Computed values

crystal  symmetry  functional  result
Zr2Be4H3  Pm  r2SCAN meta-GGA  unit cell volume (Z = 1) 82.62 Å³
Ba2Pd2Ag  C2/c  GGA-PBEsol  unit cell volume (20 atoms) 510.6 Å³
In3GaSe2S2  R3m  r2SCAN+D3(BJ)  unit cell volume (hexagonal axes) 640.0 Å³; number of formula units Z 3
Sr2YbNbO6  P21/c  r2SCAN+rVV10  unit cell volume 274.0 Å³; number of atoms in the cell 20